compound & space group & functional & result \\
\hline
rhombohedral Sn3Si7 & R3m & r2SCAN+rVV10 & volume of the unit cell (hexagonal axes) 722.3 Å³; number of formula units Z 3; volume per atom 24.08 Å³ \\
tetragonal NiAl4Sn & P4/mmm & DFT-LDA & cell volume 107.0 Å³; number of atoms in the cell 6 \\
TaNb2N3 & P-6m2 & GGA-PBE & unit cell volume 65.64 Å³; number of atoms in the cell 6 \\
CoAlB & Amm2 & r²SCAN & volume of the unit cell (Z = 4) 115.3 Å³ \\
orthorhombic Mo2Ru3Ag2Rh & Amm2 & r²SCAN & conventional cell volume 236.4 Å³; number of atoms in the cell 16 \\
orthorhombic TiVW2O10 & Pmm2 & SevenNet-l3i5 (machine-learned potential) & unit cell volume 172.1 Å³; number of atoms in the cell 14; volume per atom 12.29 Å³ \\
rhombohedral As2SeTe2 & R-3m & PET-OMat-S+D3(BJ) (machine-learned potential) & unit cell volume (hexagonal axes) 385.9 Å³; number of atoms in the cell 15 \\
tetragonal MgCdRh8Zn4Sn2 & I4/mmm & HSE & volume of the unit cell (32 atoms) 467.9 Å³ \\
orthorhombic Sr3ZrSe5 & Pmma & r²SCAN & volume of the conventional unit cell (72 atoms) 2300 Å³ \\
trigonal HfZrS4 & P-3m1 & PBE+D3(BJ) & unit cell volume 519.4 Å³; number of formula units Z 4; volume per atom 21.64 Å³ \\
Co7AuIn4 & P-6m2 & r²SCAN & conventional cell volume 183.4 Å³; number of formula units Z 1; volume per atom 15.28 Å³ \\
hexagonal TaSiC2 & P63mc & GGA-PBEsol & cell volume (8 atoms) 97.65 Å³; volume per atom 12.21 Å³ \\